DFT results

trigonal Ba2 Br1 Li1 O6 in #164 by DFT (r2SCAN) => total spin moment per formula unit 0.00 μB
Cs2NiF4 in I4/mmm by r²SCAN+rVV10 => magnetic moment per formula unit 0.00 μB
triclinic Ba1 Cu1 O4 in #2 by r²SCAN+U => magnetic moment per formula unit 0.00 μB
orthorhombic ZrI3 (zirconium triiodide) in #59 by r²SCAN+D4 => M_tot per f.u. 0.00 μ_B